When hexagonal LiGeN in P6_3mc is calculated with r2SCAN+rVV10 shifted to the HSE06 gap, the calculated offset of the absorption onset above the band gap is 0.93 eV, the direct absorption onset at α = 10 μm⁻¹ is 3.16 eV, the direct absorption coefficient at 589 nm is 0.00 per μm and the ideal solar conversion efficiency of a 0.5 micron thick PV cell without phonon-assisted absorption is 2.1 %.

When monoclinic Pt2Cu5Au2 in C2/m is calculated with DFT (r2SCAN), the elastic stiffness constant C44 is 63.8 GPa, the elastic stiffness constant C55 is 71.0 GPa, the elastic stiffness constant C66 is 79.2 GPa, the elastic stiffness constant C15 is 3.6 GPa, the elastic stiffness constant C25 is 2.7 GPa and the elastic stiffness constant C35 is -0.2 GPa.

We ran DFT (r2SCAN) on ZrPd2Bi in P4/mmm and found that its atomic volume is 20 A^3/atom.

We ran DFT (r2SCAN) on trigonal YMgAu2Ga2 in P-3m1 and found that its (ρλ)_max (worst transport axis) is 13.6 ×10⁻¹⁶ Ω m².

When the inner-shell 2p electrons of Al atoms in monoclinic SrAl4O7 in C2/c (reference: aluminium, in space group 225) is calculated with DFT (r2SCAN), the BE relative to the VBM is 72.04 eV, the core-level shift is -0.66 eV, the core-level binding energy shift due to initial-state effects is -3.44 eV and the final-state contribution to the CLS is 2.78 eV.

When tetragonal Cu4Au2Zn in I4/mmm is calculated with DFT (r2SCAN), the interband imaginary permittivity ε″ at 3 eV is 7.5 and the interband imaginary permittivity ε″ at 5 eV is 5.0.

When orthorhombic CuAg5Zn2 in Amm2 is calculated with DFT (r2SCAN), the mean Bader effective charge QB of Cu is 0.04 e, the mean Bader effective charge QB of Ag is -0.14 e and the mean Bader effective charge QB of Zn is 0.33 e.

When orthorhombic Mn2Pt5Zn in Pbam is calculated with r2SCAN with spin–orbit coupling, the magnetic anisotropy energy density is 0.87 MJ/m³, the MAE is 0.32 meV per magnetic atom, the magnetic anisotropy field HK is 2.5 T, the magnetic hardness parameter √(K/(μ₀M_s²)) is 1.19, the theoretical (BH)_max is 154 kJ/m³ and the spin contribution to the magnetization is 0.88 T.

When tetragonal Sr2MgRh3As4 in P-4m2 is calculated with DFT (r2SCAN), the avg. Bader vol. (Sr) is 18.0 Å³, the avg. Bader vol. (Mg) is 6.2 Å³, the avg. Bader vol. (Rh) is 20.8 Å³ and the avg. Bader vol. (As) is 23.0 Å³.

When CdSe(110) [F-43m] on a BaSnO3(110) [Pm-3m] substrate, lattice match 2 is calculated with r2SCAN+rVV10 with HSE06 band edges, the valence band offset ΔEv (positive if lower in the substrate) is 1.80 eV and the conduction band offset ΔEc (positive if lower in the substrate) is 0.609 eV.

We ran DFT (r2SCAN) on Rb2Bi2(SeO3)3F2 in Cm and found that its effective mass of holes in the b direction is 1.7 m_0, its hole effective mass along [001] is 4.3 m_0 and its hole effective mass perpendicular to the bc plane is 15 m_0.

We ran DFT (r2SCAN) on orthorhombic Sr2AuIn2 in Amm2 and found that its mean Bader effective charge QB of Sr is 1.33 e, its mean Bader effective charge QB of Au is -1.22 e and its mean Bader effective charge QB of In is -0.72 e.

We ran r2SCAN+rVV10 on monoclinic Ca2Bi10O17 in Cm and found that its E_hull is 106 meV atom⁻¹, its atomisation energy per atom is 4.22 eV atom⁻¹, its ρ_calc is 7.96 g/cc and its DFT+SOC formation energy is -1.379 eV atom⁻¹.

When Cd3ZnTe4 in Amm2 is calculated with DFT-LDA, the atomic volume is 32 A^3/atom.

When monoclinic C5H8NO3PS in P2_1/c (at 3 GPa) is calculated with rVV10 (remark: doubtful), the me* is 6.30 m_0.

When monoclinic Sb2STe2 in P2/m (-2% uniaxial strain along [010]) is calculated with PET-MAD-S 1.6+D3(BJ) (machine-learned potential), the atomic volume is 30 A^3/atom.

We ran r2SCAN with spin–orbit coupling on tetragonal Cu2AlBSe4 in I-4 and found that its undoped Seebeck coefficient at 900 K in the density-of-states scattering model is -952 uV/K.

We ran DFT (r2SCAN) on a hole trapped by its own lattice distortion in antiperovskite Ca3SnO in Pm-3m (remark: no self-trapped carrier was found) and found that its trapping energy is 0.00 eV.

We ran DFT (r2SCAN) on rhombohedral Y6RhO12 in R-3 (at 300 K) and found that its a-axis lattice thermal conductivity of a single 100 nm grain is 2.7 W/m·K, its lattice contribution to the thermal conductivity along b within one grain of size 100 nm is 2.7 W/m·K and its lattice contribution to the thermal conductivity along c within one grain of size 100 nm is 3.4 W/m·K.

We ran DFT (r2SCAN) on ScCuGe in Pnma and found that its plasma energy ħω_p is 1.70 eV, its rms band velocity at the Fermi level is 3.00 ×10⁵ m/s, its product of resistivity and mean free path is 55.3 ×10⁻¹⁶ Ω m², its minimum plasma energy ħω_p is 1.18 eV, its max. plasma freq. is 2.00 eV and its ρλ product along the best axis is 40.5 ×10⁻¹⁶ Ω m².

When C9H6CrO3 in P21/m (at 3 GPa) is calculated with r2SCAN+D3(BJ), the calculated band gap is 3.3 eV.

We ran DFT (PBEsol) on monoclinic AgVI4 in C2 and found that its net magnetization is 0.0 μB/atom.

When an interstitial chlorine atom in tetragonal Y3Si6N11 in P4bm is calculated with the study of a defect in HSE06 (with r2SCAN's lattice and size correction), the EC − ED (HSE06) is 3.43 eV, the HSE06 acceptor ionisation energy of the defect, measured from the top of the valence band is 0.91 eV and the depth of the deepest CTL from the closest band edge (HSE06 hybrid functional) is 0.91 eV.

We ran hybrid DFT (HSE06) on a substitutional oxygen impurity at the arsenic site in monoclinic SiAs (site 4i at 0.33 0 0.33) and found that its (1+/1−) charge transition level above the VBM is 0.41 eV and its (1+/1−) charge transition level below the CBM is 1.11 eV.